{"compound": "Cs2Ag2ZrTe4", "space_group": "C222", "method": "r2SCAN+rVV10 and r2SCAN", "largest shear thickness coupling k2 [%]": 0.3, "largest clamped film e31f [C/m²]": 0.07, "largest harvesting figure [GPa]": 0.07}
{"compound": "MgRh2O4", "space_group": "Pnma", "method": "r2SCAN", "field gradient Vzz (Mg) [×10²¹ V/m²]": 1.42, "field gradient's asymmetry (Mg)": 0.74, "quadrupole coupling size (Mg) [MHz]": 6.85, "highest NQR line (Mg) [MHz]": 1.89}
{"compound": "Sc3Zr3MnAs2", "space_group": "P-62m", "method": "r2SCAN", "reflectance (450 nm) [%]": 45, "reflectance (550 nm) [%]": 50, "reflectance (633 nm) [%]": 51, "reflectance (650 nm) [%]": 52}
{"compound": "Rb3Na2AuSb2", "space_group": "R-3m", "method": "r2SCAN+rVV10", "volume [Å³/atom]": 34}
{"compound": "CrNi2Ir2", "space_group": "Immm", "method": "r2SCAN", "mean Bader charge (Cr) [e]": 1.02, "mean Bader charge (Ni) [e]": 0.15, "mean Bader charge (Ir) [e]": -0.66}
{"compound": "MgI2·2H2O", "space_group": "C2/m", "method": "r2SCAN+rVV10", "energy above hull [meV/atom]": 0.0, "cohesive energy [eV/atom]": 3.38, "density [g/cm³]": 3.36, "formation energy with spin-orbit coupling [eV/atom]": -1.173}
{"compound": "CuAl3P2Se2", "space_group": "P-4m2", "method": "r2SCAN+D3(BJ)-ATM", "remark": "doubtful", "mean electronic relative permittivity": 7.152, "long-wavelength refractive index (mean over directions)": 2.674}
{"compound": "YVO2(SeO3)2", "space_group": "Aem2", "method": "r2SCAN + spin-orbit coupling", "undoped Seebeck coefficient (900 K) [μV/K]": 134}
{"compound": "ThSn2N", "space_group": "P4/nmm", "method": "r2SCAN+rVV10, from the Fermi surface", "mean plasma frequency [eV]": 6.05}
{"compound": "Tl5Hg2I4Br5", "space_group": "I4/mcm", "method": "r2SCAN+rVV10 shifted to the HSE06 gap", "refractive index at long wavelengths": 2.35, "electronic permittivity": 5.52, "refractive index at 589 nm": 2.53, "birefringence at long wavelengths": 0.023, "birefringence at 589 nm": 0.040, "Abbe number": 8.4}
{"compound": "Ta2NbMo", "space_group": "Fm-3m", "method": "r2SCAN", "interband ε2 (0.5 eV)": 35, "interband ε2 (0.75 eV)": 15, "interband ε2 (1 eV)": 10, "interband ε2 (1.25 eV)": 13, "interband ε2 (1.5 eV)": 20, "interband ε2 (2 eV)": 15}
{"compound": "Sr2AgO2I", "space_group": "R-3m", "method": "PBEsol", "lowest optical phonon at the zone centre (negative if imaginary) [cm⁻¹]": 51.51, "mean electronic relative permittivity": 4.282, "mean lattice thermal conductivity at 300 K [W/(m K)]": 3.594, "lattice thermal conductivity across the c axis at 300 K [W/(m K)]": 3.898, "lattice thermal conductivity along the c axis at 300 K [W/(m K)]": 2.987, "mean lattice thermal conductivity at 300 K with a single isotope of each element [W/(m K)]": 3.612}
{"compound": "La3YSb4Te4", "space_group": "Pmm2", "method": "r2SCAN+rVV10", "volume [Å³/atom]": 30}
{"compound": "NaTlCu2F8", "space_group": "I422", "method": "r2SCAN", "electron density of states mass [m_e]": 6.4, "effective density of conduction states at 300 K [per cm³]": 4e+20, "distance to the next conduction band of its spin [eV]": 0.00, "hole mass [m_e]": 32, "hole density of states mass [m_e]": 16, "effective density of valence states at 300 K [per cm³]": 1.6e+21}
{"compound": "Ba3Sc4O9", "space_group": "P63/m", "method": "r2SCAN", "volume [Å³/atom]": 15}
{"compound": "TaN-terminated tungsten carbide-type TaN (10−11) covered by Bi (0001)", "method": "r2SCAN+rVV10", "work of separation [J/m²]": 1.18, "work of adhesion (at most twice the metal's surface energy) [J/m²]": 0.622, "contact angle [degrees]": 0, "spacing [Å]": 2.65}
{"compound": "RhSbS", "space_group": "P213", "method": "r2SCAN", "electron Frohlich coupling": 0.410, "electron polaron binding [meV]": 12, "electron polaron mass [m_e]": 2.2, "hole Frohlich coupling": 0.183, "hole polaron binding [meV]": 5.2, "hole polaron mass [m_e]": 0.44}
{"compound": "C8H9NOS", "space_group": "P-1", "method": "r2SCAN+rVV10", "bulk over shear modulus": 1.85, "longitudinal sound speed [km/s]": 3.76, "transverse sound speed [km/s]": 2.11, "mean sound speed [km/s]": 2.35, "Debye temperature [K]": 329, "minimum lattice thermal conductivity [W/(m K)]": 0.98}
{"compound": "Pd5AgAs2", "space_group": "Immm", "method": "r2SCAN", "mean interband ε2 from 800 to 2500 nm": 45}
{"compound": "cristobalite-type PON(101) surface", "space_group": "I212121", "method": "r2SCAN", "remark": "may be polar", "surface energy [J/m2]": 2.0}
{"compound": "Ti4CoCu8Al3", "space_group": "P4/mmm", "system": "at a pressure of 4 GPa", "method": "r2SCAN", "density of states within about 0.4 eV of the Fermi level [states/eV per atom]": 0.541, "spin polarisation near the Fermi level [%]": 3.72, "largest spin moment on one atom [μB]": 1.771}
{"compound": "Pt2AgAu", "space_group": "P2/m", "system": "+2% biaxial strain in the (001) plane, other dimensions held", "method": "PET-MAD-S 1.6 (machine-learned potential)", "energy relative to the unstrained cell [meV/atom]": 16.45, "mean in-plane stress, positive in tension [GPa]": 7.588}
{"compound": "Cs2NaAl3F12", "space_group": "R-3m", "method": "r2SCAN", "highest polar longitudinal frequency [cm-1]": 776}
{"compound": "HfCuZn2", "space_group": "Cmcm", "method": "r2SCAN", "field gradient Vzz (Hf) [×10²¹ V/m²]": 4.98, "field gradient's asymmetry (Hf)": 0.79, "quadrupole coupling size (Hf) [MHz]": 405, "highest NQR line (Hf) [MHz]": 81.1, "field gradient Vzz (Cu) [×10²¹ V/m²]": 1.18, "field gradient's asymmetry (Cu)": 0.03}